{"formula": "Hf4C2BiP", "sg": "P-6m2, #187", "xc": "r2SCAN meta-GGA", "remark": "metallic, and in good metals electrons carry most of the heat", "bulk over shear modulus": 1.72, "longitudinal sound speed [km/s]": 4.75, "transverse sound speed [km/s]": 2.72, "mean sound speed [km/s]": 3.02, "Debye temperature [K]": 352, "minimum lattice thermal conductivity [W/(m K)]": 0.87}
{"formula": "NbNiCuZn", "sg": "P4mm", "xc": "r2SCAN meta-GGA", "remark": "metallic, and in good metals electrons carry most of the heat", "bulk over shear modulus": 2.74, "longitudinal sound speed [km/s]": 5.32, "transverse sound speed [km/s]": 2.63, "mean sound speed [km/s]": 2.96, "Debye temperature [K]": 372, "minimum lattice thermal conductivity [W/(m K)]": 1.1}
{"formula": "Cu3Nb2O8", "sg": "P-1, #2", "xc": "r2SCAN meta-GGA", "bulk over shear modulus": 2.09, "longitudinal sound speed [km/s]": 4.55, "transverse sound speed [km/s]": 2.46, "mean sound speed [km/s]": 2.75, "Debye temperature [K]": 346, "minimum lattice thermal conductivity [W/(m K)]": 0.94}
{"formula": "La4BiAsSe2", "sg": "P2/m, #10", "xc": "r2SCAN+rVV10", "remark": "metallic, and in good metals electrons carry most of the heat", "bulk over shear modulus": 1.79, "longitudinal sound speed [km/s]": 4.16, "transverse sound speed [km/s]": 2.35, "mean sound speed [km/s]": 2.62, "Debye temperature [K]": 249, "minimum lattice thermal conductivity [W/(m K)]": 0.51}
{"formula": "NdB6", "sg": "Pm-3m, #221", "xc": "r2SCAN meta-GGA", "remark": "metallic, and in good metals electrons carry most of the heat", "bulk over shear modulus": 1.53, "longitudinal sound speed [km/s]": 8.30, "transverse sound speed [km/s]": 4.91, "mean sound speed [km/s]": 5.43, "Debye temperature [K]": 750, "minimum lattice thermal conductivity [W/(m K)]": 2.2, "expt.": "Debye temperature = 752 K"}
{"formula": "C4H9B5La2O15", "sg": "Cc, #9", "xc": "r2SCAN+rVV10", "bulk over shear modulus": 1.79, "longitudinal sound speed [km/s]": 5.41, "transverse sound speed [km/s]": 3.06, "mean sound speed [km/s]": 3.40, "Debye temperature [K]": 473, "minimum lattice thermal conductivity [W/(m K)]": 1.4}
{"formula": "Ba3GeO5", "sg": "P-43m, #215", "xc": "r2SCAN meta-GGA", "bulk over shear modulus": 3.07, "longitudinal sound speed [km/s]": 4.51, "transverse sound speed [km/s]": 2.15, "mean sound speed [km/s]": 2.42, "Debye temperature [K]": 269, "minimum lattice thermal conductivity [W/(m K)]": 0.68}
{"formula": "Ca3ZnAl", "sg": "Cmcm", "xc": "r2SCAN meta-GGA", "remark": "metallic, and in good metals electrons carry most of the heat", "bulk over shear modulus": 1.62, "longitudinal sound speed [km/s]": 4.63, "transverse sound speed [km/s]": 2.70, "mean sound speed [km/s]": 2.99, "Debye temperature [K]": 291, "minimum lattice thermal conductivity [W/(m K)]": 0.60}
{"formula": "Mg2Rh4In2B", "sg": "I4/mmm, #139", "xc": "r2SCAN meta-GGA", "remark": "metallic, and in good metals electrons carry most of the heat", "bulk over shear modulus": 2.48, "longitudinal sound speed [km/s]": 5.05, "transverse sound speed [km/s]": 2.59, "mean sound speed [km/s]": 2.90, "Debye temperature [K]": 349, "minimum lattice thermal conductivity [W/(m K)]": 0.93}
{"formula": "Ti3SbTe3", "sg": "P6_3/m, #176", "xc": "r2SCAN+rVV10", "remark": "metallic, and in good metals electrons carry most of the heat", "bulk over shear modulus": 1.57, "longitudinal sound speed [km/s]": 3.86, "transverse sound speed [km/s]": 2.27, "mean sound speed [km/s]": 2.51, "Debye temperature [K]": 251, "minimum lattice thermal conductivity [W/(m K)]": 0.52}
{"formula": "SrRh2Si2", "sg": "I4/mmm, #139", "xc": "r2SCAN meta-GGA", "remark": "metallic, and in good metals electrons carry most of the heat", "bulk over shear modulus": 1.29, "longitudinal sound speed [km/s]": 5.38, "transverse sound speed [km/s]": 3.33, "mean sound speed [km/s]": 3.67, "Debye temperature [K]": 417, "minimum lattice thermal conductivity [W/(m K)]": 0.98}
{"formula": "ScMg3Cu4", "sg": "P4/mmm, #123", "xc": "r2SCAN meta-GGA", "remark": "metallic, and in good metals electrons carry most of the heat", "bulk over shear modulus": 1.84, "longitudinal sound speed [km/s]": 5.30, "transverse sound speed [km/s]": 2.97, "mean sound speed [km/s]": 3.31, "Debye temperature [K]": 394, "minimum lattice thermal conductivity [W/(m K)]": 1.0}
{"formula": "LaIn5", "sg": "Immm", "xc": "r2SCAN meta-GGA", "remark": "metallic, and in good metals electrons carry most of the heat", "bulk over shear modulus": 2.25, "longitudinal sound speed [km/s]": 3.32, "transverse sound speed [km/s]": 1.76, "mean sound speed [km/s]": 1.96, "Debye temperature [K]": 195, "minimum lattice thermal conductivity [W/(m K)]": 0.43}
{"formula": "BaCu2Si3", "sg": "Cmcm, #63", "xc": "r2SCAN meta-GGA", "remark": "metallic, and in good metals electrons carry most of the heat", "bulk over shear modulus": 1.65, "longitudinal sound speed [km/s]": 5.36, "transverse sound speed [km/s]": 3.11, "mean sound speed [km/s]": 3.45, "Debye temperature [K]": 385, "minimum lattice thermal conductivity [W/(m K)]": 0.90}
{"formula": "La2FeGaO6", "sg": "P2_1/c, #14", "xc": "r2SCAN+U", "bulk over shear modulus": 2.06, "longitudinal sound speed [km/s]": 6.52, "transverse sound speed [km/s]": 3.54, "mean sound speed [km/s]": 3.95, "Debye temperature [K]": 513, "minimum lattice thermal conductivity [W/(m K)]": 1.4}
{"formula": "C14H20Cl2N4O4", "sg": "P-1, #2", "xc": "r2SCAN+rVV10", "bulk over shear modulus": 2.91, "longitudinal sound speed [km/s]": 3.59, "transverse sound speed [km/s]": 1.74, "mean sound speed [km/s]": 1.96, "Debye temperature [K]": 275, "minimum lattice thermal conductivity [W/(m K)]": 0.88}
{"formula": "LuCuW2O8", "sg": "P2/c, #13", "xc": "r2SCAN meta-GGA", "bulk over shear modulus": 2.62, "longitudinal sound speed [km/s]": 4.62, "transverse sound speed [km/s]": 2.32, "mean sound speed [km/s]": 2.61, "Debye temperature [K]": 340, "minimum lattice thermal conductivity [W/(m K)]": 0.99}
{"formula": "BaZnMnF7", "sg": "P21/c", "xc": "r2SCAN+U", "bulk over shear modulus": 2.30, "longitudinal sound speed [km/s]": 4.49, "transverse sound speed [km/s]": 2.36, "mean sound speed [km/s]": 2.64, "Debye temperature [K]": 332, "minimum lattice thermal conductivity [W/(m K)]": 0.91}
{"formula": "Ca3Co4Ge4", "sg": "I-43m, #217", "xc": "r2SCAN meta-GGA", "remark": "metallic, and in good metals electrons carry most of the heat", "bulk over shear modulus": 1.72, "longitudinal sound speed [km/s]": 5.10, "transverse sound speed [km/s]": 2.92, "mean sound speed [km/s]": 3.24, "Debye temperature [K]": 372, "minimum lattice thermal conductivity [W/(m K)]": 0.90}
{"formula": "In3AsTe3", "sg": "Cm", "xc": "r2SCAN+rVV10", "bulk over shear modulus": 1.90, "longitudinal sound speed [km/s]": 3.17, "transverse sound speed [km/s]": 1.76, "mean sound speed [km/s]": 1.96, "Debye temperature [K]": 181, "minimum lattice thermal conductivity [W/(m K)]": 0.36}
{"formula": "AgGe3Te4", "sg": "Pm, #6", "xc": "r2SCAN+rVV10", "remark": "metallic, and in good metals electrons carry most of the heat", "bulk over shear modulus": 2.59, "longitudinal sound speed [km/s]": 3.21, "transverse sound speed [km/s]": 1.62, "mean sound speed [km/s]": 1.82, "Debye temperature [K]": 183, "minimum lattice thermal conductivity [W/(m K)]": 0.41}
{"formula": "CaAu4Al2", "sg": "I4/mmm, #139", "xc": "r2SCAN meta-GGA", "remark": "metallic, and in good metals electrons carry most of the heat", "bulk over shear modulus": 3.85, "longitudinal sound speed [km/s]": 3.67, "transverse sound speed [km/s]": 1.61, "mean sound speed [km/s]": 1.82, "Debye temperature [K]": 206, "minimum lattice thermal conductivity [W/(m K)]": 0.55}
{"formula": "Cu3Co3Se8", "sg": "R-3m, #166", "xc": "r2SCAN meta-GGA", "remark": "metallic, and in good metals electrons carry most of the heat", "bulk over shear modulus": 2.90, "longitudinal sound speed [km/s]": 4.59, "transverse sound speed [km/s]": 2.23, "mean sound speed [km/s]": 2.50, "Debye temperature [K]": 284, "minimum lattice thermal conductivity [W/(m K)]": 0.73}
{"formula": "Nb6CoAl", "sg": "Pm-3, #200", "xc": "r2SCAN meta-GGA", "remark": "metallic, and in good metals electrons carry most of the heat", "bulk over shear modulus": 2.30, "longitudinal sound speed [km/s]": 5.93, "transverse sound speed [km/s]": 3.11, "mean sound speed [km/s]": 3.48, "Debye temperature [K]": 404, "minimum lattice thermal conductivity [W/(m K)]": 1.0}
{"formula": "ordered CaMg0.5Zn1.5Au2", "sg": "P-4m2, #115", "xc": "r2SCAN meta-GGA", "remark": "metallic, and in good metals electrons carry most of the heat", "bulk over shear modulus": 5.74, "longitudinal sound speed [km/s]": 3.17, "transverse sound speed [km/s]": 1.19, "mean sound speed [km/s]": 1.35, "Debye temperature [K]": 147, "minimum lattice thermal conductivity [W/(m K)]": 0.41}
{"formula": "KCaBe2(BO3)2F", "sg": "P-31c, #163", "xc": "r2SCAN meta-GGA", "bulk over shear modulus": 1.99, "longitudinal sound speed [km/s]": 8.15, "transverse sound speed [km/s]": 4.48, "mean sound speed [km/s]": 4.99, "Debye temperature [K]": 673, "minimum lattice thermal conductivity [W/(m K)]": 2.0}
{"formula": "CaCo2(PO4)2", "sg": "C2/c, #15", "xc": "r2SCAN+U", "bulk over shear modulus": 2.95, "longitudinal sound speed [km/s]": 5.98, "transverse sound speed [km/s]": 2.89, "mean sound speed [km/s]": 3.24, "Debye temperature [K]": 420, "minimum lattice thermal conductivity [W/(m K)]": 1.2}
{"formula": "Ba2Fe2Ge2N", "sg": "C2/m, #12", "xc": "r2SCAN meta-GGA", "remark": "metallic, and in good metals electrons carry most of the heat", "bulk over shear modulus": 1.60, "longitudinal sound speed [km/s]": 3.93, "transverse sound speed [km/s]": 2.29, "mean sound speed [km/s]": 2.54, "Debye temperature [K]": 269, "minimum lattice thermal conductivity [W/(m K)]": 0.60}
{"formula": "CuAu-ordered Ga0.5Al0.5N", "xc": "r2SCAN meta-GGA", "bulk over shear modulus": 1.68, "longitudinal sound speed [km/s]": 8.77, "transverse sound speed [km/s]": 5.05, "mean sound speed [km/s]": 5.61, "Debye temperature [K]": 754, "minimum lattice thermal conductivity [W/(m K)]": 2.1}
{"formula": "CsMgI3", "sg": "P63/mmc", "xc": "r2SCAN+rVV10", "bulk over shear modulus": 3.28, "longitudinal sound speed [km/s]": 2.20, "transverse sound speed [km/s]": 1.02, "mean sound speed [km/s]": 1.15, "Debye temperature [K]": 100, "minimum lattice thermal conductivity [W/(m K)]": 0.20}